Computed values

Crystal & Space group & Method & Unit cell volume (24 atoms) [Å³] \\
\hline
Al$_5$CrNb$_{12}$C$_6$ & P-62m & r2SCAN & 351.1 \\